DFT results

| Compound | Space group | Theory | Remark | Mixing energy relative to CdHg$_{2}$Se$_{3}$ and CdHg$_{2}$S$_{3}$ in the Cc structure [meV per atom] |
|---|---|---|---|---|
| triclinic Cd$_{2}$Hg$_{4}$SeS$_{5}$ | P1 | BLYP+D3 | doubtful: it includes the strain energy of another functional's geometry | 1.830 |